DFT results

formula; space group; system; method; formation energy [eV]
ZrTiN2; I41/amd; neutral N vacancy, 32-atom cell, from the pure elements; GGA-PBEsol; 3.1